Simulation summary

compound	space group	functional	mean electron effective mass [electron masses]
GaSm4SbS9	Aea2, No. 41	DFT-r2SCAN	2.30